Crystal  Space group  Method  Result
CsNaMg2SbAs  Imm2  r²SCAN  volume of the conventional unit cell (24 atoms) 771.0 Å³; volume per atom 32.12 Å³
BiFe₄Ta₄Sb₃  P4̄3m, #215  MACE-MPA-0 (machine-learned potential)  cell volume 207.6 Å³; number of formula units Z 1